First-principles data

PBEsol, harmonic run on ZnTeO4 (P2/c), element: Te finished: minimum PBEsol ω_opt at Γ (< 0 if imaginary) = 109 cm⁻¹, GGA-PBEsol frequency of the top Gamma-point phonon excluding the LO shift = 751 cm⁻¹, PBEsol frequency of the softest cell-doubling mode (negative values denote imaginary modes) = 76 cm⁻¹, most negative imaginary-mode wavenumber calculated with the PBEsol functional (0 if none) = 0 cm⁻¹, maximum phonon frequency (PBEsol) = 778 cm⁻¹, average phonon frequency (PBEsol) = 364 cm⁻¹